crystal, space group, theory, result
Ba5SiAt4, I4/m, r2SCAN+rVV10, "electrons per atom (filled shells, Ba 5p) 5.9; band centre from the Fermi level (filled shells, Ba 5p) -15.02 eV; electrons per atom (filled shells, Si 3p) 4.4; band centre from the Fermi level (filled shells, Si 3p) -1.28 eV; electrons per atom (filled shells, At 6p) 5.7; band centre from the Fermi level (filled shells, At 6p) -5.21 eV"
Gd₃MnB₇, Cmcm, r²SCAN, "electrons per atom (filled shells, B 2p) 2.4; band centre from the Fermi level (filled shells, B 2p) -3.88 eV"
RbK₃H₄, I4/mmm, r²SCAN, "electrons per atom (filled shells, Rb 4p) 6.0; band centre from the valence band top (filled shells, Rb 4p) -10.24 eV; electrons per atom (filled shells, K 3p) 6.0; band centre from the valence band top (filled shells, K 3p) -13.12 eV; electrons per atom (filled shells, H 1s) 1.6; band centre from the valence band top (filled shells, H 1s) -0.43 eV"
KAgScTe₃, P2₁/m, r2SCAN+rVV10, "electrons per atom (filled shells, Te 5s) 1.8; band centre from the Fermi level (filled shells, Te 5s) -10.45 eV; electrons per atom (filled shells, Te 5p) 4.7; band centre from the Fermi level (filled shells, Te 5p) -1.83 eV"
Sc₄Rh₂PtSn, R3̄m, r²SCAN, "electrons per atom (filled shells, Sc 3d) 1.8; band centre from the Fermi level (filled shells, Sc 3d) -2.59 eV; electrons per atom (filled shells, Rh 4d) 8.5; band centre from the Fermi level (filled shells, Rh 4d) -2.51 eV; electrons per atom (filled shells, Pt 5d) 9.0; band centre from the Fermi level (filled shells, Pt 5d) -4.08 eV"
Y₃Pt₄Ge₁₃, Cc, r²SCAN, "electrons per atom (filled shells, Y 4d) 2.1; band centre from the Fermi level (filled shells, Y 4d) -3.84 eV; electrons per atom (filled shells, Pt 5d) 8.9; band centre from the Fermi level (filled shells, Pt 5d) -4.69 eV; electrons per atom (filled shells, Ge 4s) 1.5; band centre from the Fermi level (filled shells, Ge 4s) -8.89 eV"
Cu₂PuCl₆, P2₁/c, r2SCAN+U+rVV10, "electrons per atom (filled shells, Cu 3d) 9.8; band centre from the valence band top (filled shells, Cu 3d) -1.39 eV; electrons per atom (filled shells, Pu 6d) 2.2; electrons per atom (filled shells, Pu 5f) 5.0; band centre from the valence band top (filled shells, Pu 5f) -1.47 eV; electrons per atom (filled shells, Cl 3p) 5.3"
Ti₇Sn₃O₂₀, Cmmm, r²SCAN, "electrons per atom (filled shells, O 2p) 4.9; band centre from the valence band top (filled shells, O 2p) -2.76 eV"